First-principles data

Task: estimate the r2SCAN+SOC result for a substitutional cerium impurity at the thorium site (CeTh) in K2SrThSe4 [P2/m, #10] (1 in 4) (remark: doubtful: it includes the strain energy of another functional's geometry).
Answer: ΔE_sub 0.64 eV

Task: estimate the HSE06 hybrid DFT result for a substitutional bismuth impurity at the tellurium site (BiTe) (next to 2 Ac, 3 Na and 1 Sb) in Na2AcSbTe4 [P2/m, #10] (1 in 16) (remark: doubtful: it includes the strain energy of another functional's geometry).
Answer: ΔE_sub 2.36 eV